First-principles data

Al4GaAs3Sb2 (I-4m2) by r²SCAN -> cell volume (20 atoms) 507.7 Å³
B2 CdAu (Pm-3m) by AM05 -> cell volume (2 atoms) 36.60 Å³